We ran PET-MAD, harmonic, at constant volume, on a structure that the potential relaxed and DFT didn't on orthorhombic Ba2Ir2S5 (space group Pca21) and found that its harmonic heat capacity at 298 K by a learned potential is 202.5 J/(mol K).